DFT results

When interstitial O in BiMg2O2(PO4) (Pnma) is calculated with r²SCAN with HSE06 band edges (remark: further charges may be stable), the N$_{unpaired}$ (q = +1) is 1, the N$_{unpaired}$ (q = 0) is 0.00 and the N$_{unpaired}$ (q = -2) is 0.00.